[r²SCAN+D4] Sb1 Te2 Ti2 (P3̄m1): total spin moment = 0.00 μB/formula unit
[r²SCAN+rVV10] B2 La5 N4 O2 (C2/m): net magnetisation = 0.00 μB per formula unit
[DFT-r2SCAN] zircon-type LaVO₄: net moment per formula unit = 0.00 μB
[r²SCAN+U+rVV10] Br2 Co1 O2 Sr2 (I4/mmm): total spin moment = 0.00 μB/formula unit